1. FePt2Rh (space group P4/mmm): r2SCAN lightness in the CIE L*a*b* color space 86, a* (CIELAB colour) 0.00, b* value 0.00, C* (CIELAB color) 0.00
2. CdCu2Se2SiTe2 (space group C2): r2SCAN with spin-orbit coupling ΔE_valley (VBM, r2SCAN) 0.000 meV